First-principles data

Crystal, Space group, Theory, Energy gain from the polar distortion [meV per atom], Polarisation reversal barrier [meV per atom]
ReNbO6, No. 79, "r2SCAN+rVV10, an upper bound", 25.6, 25.6